r²SCAN + SOC predicts that valence-band holes in BiAlBr6 (No. 2) has a maximum PF/τ at 300 K of 4.9 ×10¹⁰ W/(m K² s) and a maximum PF/τ at 600 K of 5.6 ×10¹⁰ W/(m K² s).